Computed values

WRu2Ni3Al4 [P4mm] | SevenNet-0 (machine-learned potential) | cell volume V 130.0 Å³ | number of atoms in the cell 10
ruthenium [Im-3m] | DFT (LDA) | volume of the unit cell 26.90 Å³ | number of atoms in the cell 2
AgIn2 [Fm-3m] | DFT (r2SCAN) | volume of the conventional unit cell 289.9 Å³ | number of atoms in the cell 12
BeRe2O8 [P-3m1] | r2SCAN+rVV10 | volume of the unit cell (11 atoms) 149.2 Å³
cadmium gallate [Cmcm] | DFT (r2SCAN) | volume of the unit cell (Z = 4) 287.6 Å³
Fe2CoNi [P4/mmm] | PET-OMat-S (machine-learned potential) | unit cell volume 45.79 Å³ | number of atoms in the cell 4
Ba2TiSnO6 [P4/mmm] | rigid-ion Morse (force field) | unit cell volume 134.4 Å³ | number of atoms in the cell 10
CaZnIn [I4/mmm] | rMS-RPBEl | volume of the conventional unit cell (Z = 4) 310.8 Å³
MoNiP6 [C2/m] | DFT (r2SCAN) | unit-cell volume (Z = 4) 529.3 Å³
AgHg2AlTe4 [I-42m] | OFR2 | unit cell volume (16 atoms) 515.7 Å³
cadmium diarsenide [I4_122] | r2SCAN+D4 | unit cell volume (Z = 4) 299.8 Å³ | volume per atom 24.98 Å³
ZnSiP2 [P3m1] | DFT-PBEsol | volume of the conventional unit cell (4 atoms) 75.57 Å³
InGaN2 [R3m] | DFT (r2SCAN) | unit cell volume (hexagonal axes) 162.1 Å³ | number of formula units Z 3 | volume per atom 13.51 Å³
Ni4O5 [C2/m] | PBE+U | volume of the conventional unit cell (36 atoms) 378.0 Å³
Pt6Al8Si [R-3] | MACE-MPA-0 (machine-learned potential) | cell volume (hexagonal axes) 719.8 Å³ | number of atoms in the cell 45
InPb [Fddd] | MACE-MPA-0 (machine-learned potential) | volume of the conventional unit cell 474.3 Å³ | number of atoms in the cell 16
CuAg2InTiSe4 [P-42m] | DFT (LDA) | cell volume (9 atoms) 223.2 Å³
CsRb2CeI8 [P2/m] | r2SCAN+rVV10 | unit-cell volume (12 atoms) 526.8 Å³
zinc-blende BP [F-43m] | r2SCAN+rVV10 | conventional cell volume 93.04 Å³ | number of formula units Z 4
KLiTe [P4/nmm] | DFT (LDA) | unit cell volume 164.4 Å³ | number of formula units Z 2
V15RuP64 [C2] | DFT (r2SCAN) | conventional cell volume (Z = 2) 2650 Å³
La2Y2Si3 [P-6m2] | PET-OMAD-S (machine-learned potential) | unit-cell volume (7 atoms) 213.5 Å³
BaSrHf2O6 [P4/mmm] | r2SCAN+rVV10 | volume of the unit cell 140.4 Å³ | number of atoms in the cell 10
Na2Mg2CS [P4mm] | DFT (LDA) | cell volume (6 atoms) 105.5 Å³
Ca3Ni11B4 [P6/mmm] | DFT (r2SCAN) | unit cell volume 212.2 Å³ | number of formula units Z 1 | volume per atom 11.79 Å³
Cs3NaS [Pm-3m] | PET-MAD-S 1.6 (machine-learned potential) | unit cell volume (5 atoms) 321.4 Å³
Ta2WO8 [Cm] | DFT-PBEsol | cell volume (Z = 2) 303.5 Å³
Ti3N2S [P6_3/mmc] | DFT (r2SCAN) | unit-cell volume (12 atoms) 133.2 Å³
Au2InGa [P2_1/m] | r2SCAN+rVV10 | unit cell volume 153.0 Å³ | number of formula units Z 2
Ca4Al2Si2O11 [C2/c] | r2SCAN+rVV10 | unit cell volume 812.4 Å³ | number of atoms in the cell 76
Sr2PtCoSi2 [P-4m2] | MS-PBEl | unit cell volume (Z = 1) 145.0 Å³
zinc-blende BePo [F-43m] | hybrid DFT (HSE06) | unit cell volume (Z = 4) 199.6 Å³ | volume per atom 24.95 Å³